DFT results

Within r2SCAN meta-GGA, Yb6Mn23 (Fm-3m) is found to have a Mn–Mn nearest-neighbor distance of 2.59 Å and a minimum ytterbium–manganese bond distance d_min of 3.09 Å. Within r2SCAN with HSE06 band edges, fluorine incorporated on the selenium sublattice (F_Se) in cubic Cu3VSe4 (copper vanadium selenide) (P-43m) is found to have an unpaired-spin count for q = +1 of 0.00, an unpaired-spin count for q = 0 of 1 and an unpaired-spin count for q = -1 of 2.